Simulation summary

According to hybrid DFT (HSE06), the Zn_Ga-Zr_Ga associate in beta-gallium sesquioxide (space group C2/m) has a binding energy (positive if they attract) (Zn_Ga(0) + Zr_Ga(+1) → Zn_Ga–Zr_Ga(+1)) of 0.18 eV and a binding energy (positive if they attract) (Zn_Ga(-1) + Zr_Ga(+1) → Zn_Ga–Zr_Ga(0)) of 0.56 eV.

At the DFT (r2SCAN) level, orthorhombic CaAlO4B (space group Cccm) shows a theoretical least direct gap of 5.19 eV.

According to hybrid DFT (HSE06), a two-dimensional (2D) nanosheet of ordered PbSe0.5Te0.5 has a share of 589 nm light that the free film absorbs of 19.00 % and a share of 193 nm light that the free film absorbs of 7.141 %.

At the DFT (r2SCAN) level, orthorhombic Ti5Ba6OS15 (space group C2221) shows a strongest infrared line of 652 cm-1, a strongest infrared line's intensity of 2365 km/mol, a total infrared intensity of 25589 km/mol and a highest polar longitudinal frequency of 693 cm-1.